First-principles data

Formula, Space group, Method, Remark, Highest-frequency Γ mode without LO–TO splitting [cm-1]
Ti2CuAl, P4/mmm, r2SCAN, without LO-TO splitting, 320